Sr6Y2Ga4O15 (space group C2), electrons by HSE06+SOC -> maximum PF/τ at 300 K 2.6 ×10¹⁰ W/(m K² s), maximum PF/τ at 600 K 7.2 ×10¹⁰ W/(m K² s), maximum PF/τ at 900 K 13 ×10¹⁰ W/(m K² s)
Li3SbSe3 (space group R3c, no. 161) by r2SCAN -> unsigned quadrupole coupling constant (QCC) of Sb 301 MHz, maximum antimony nuclear quadrupole resonance (NQR) frequency 90.3 MHz, principal component of the electric field gradient at the selenium site 30.6 ×10²¹ V/m², (Vxx − Vyy)/Vzz at the Se site 0.12
Au2SrSiSe4 (space group I222, no. 23) by r2SCAN and r2SCAN+rVV10 (remark: signs depend on the cell's orientation) -> linear electro-optic coefficient r41 4.76 pm/V, linear electro-optic coefficient r52 0.88 pm/V, linear electro-optic coefficient r63 0.27 pm/V
Cr4InNiSe8 (space group F-43m, no. 216) by r2SCAN -> F_vib(50 K) 32 meV per atom, F_vib(100 K) 28 meV per atom, F_vib(200 K) 10 meV per atom, F_vib(298 K) -19 meV per atom, F_vib(600 K) -150 meV per atom, F_vib(1000 K) -383 meV per atom
Pt5Pd6Rh (space group Immm, no. 71) by r2SCAN -> dNN(Pd–Pt) 2.74 Å, dNN(Pt–Pt) 2.74 Å, dNN(Pd–Pd) 2.75 Å, dNN(Rh–Pt) 2.75 Å
C20H24N2O14Rb2 (space group P-1) by r2SCAN+SOC -> VB spin splitting 0.00 meV, valence-band spin-splitting coefficient α 0.00 eV Å, conduction-electron spin splitting 0.00 meV, spin-splitting coefficient αCB 0.00 eV Å
TiCr4La4BaO15 (space group Cmmm, no. 65) by r2SCAN+U -> unsigned quadrupole coupling constant (QCC) of Ti 8.93 MHz, maximum titanium nuclear quadrupole resonance (NQR) frequency 1.82 MHz
NiCoZr2Sb2 (space group I-42d, no. 122) by r2SCAN -> bulk modulus B0 139 GPa
Cs2SrP2O6 (space group R-3m) by r2SCAN -> ⟨q_Bader⟩(Cs) 0.87 e, ⟨q_Bader⟩(Sr) 1.70 e, ⟨q_Bader⟩(P) 3.02 e, ⟨q_Bader⟩(O) -1.58 e
PbRb6Br8 (space group R-3, no. 148) by r2SCAN+rVV10 -> Rb 4p orbital occupancy per atom 6.0, occupied Rb 4p band center relative to the valence band maximum -9.30 eV, Pb 6s orbital occupancy per atom 2.0, occupied Pb 6s band center relative to the valence band maximum -6.11 eV, Pb 6p orbital occupancy per atom 1.4, Br 4p orbital occupancy per atom 5.7
SiCl3 (space group R-3, no. 148) by HSE06+BSE (remark: doubtful: the k-points may have missed a band edge, or a crossing of bands) -> exciton binding energy (lowest direct state) 2.051 eV
Ag3Cu5O4 (space group C2/m), temperature: 300 by r2SCAN+U -> phonon thermal conductivity κph in the direction where it is highest, from the Boltzmann equation with r2SCAN+U at 300 K 1.65 W/(m·K), r2SCAN+U BTE mean phonon thermal conductivity at 300 K neglecting phonon-isotope scattering 1.37 W/(m·K), four-phonon scattering fraction for heat-carrying modes at 300 K from the Boltzmann transport equation with r2SCAN+U 26.0 %, MFP above which phonons contribute half of κL at 300 K from the Boltzmann transport equation with r²SCAN+U 2.7 nm, κL along a at 300 K (BTE, r2SCAN+U) 1.60 W/(m·K), b-axis κL at 300 K from the phonon BTE with r2SCAN+U 1.42 W/(m·K)
NdScSi (space group I4/mmm), neutral Nd vacancy, Nd-rich by r2SCAN -> ΔEf without atomic relaxation 3.69 eV
OsK3N3 (space group Cmcm, no. 63) by r2SCAN -> effective mass of electrons along the crystallographic c axis 2.7 m0, electron effective mass along b 5.3 m0, electron effective mass me* along the a direction 12 m0
Sn3BF9 (space group P2_1/c, no. 14) by r2SCAN+rVV10 -> distance to the convex hull 0.0 meV per atom, E_coh 4.57 eV per atom, calculated density 4.56 g/cm³, formation energy with SOC -2.661 eV per atom
CdRbP (space group P-6m2, no. 187) by HSE06 -> calculated Eg^dir 1.00 eV, calculated electronic band gap Eg with SOC included 0.88 eV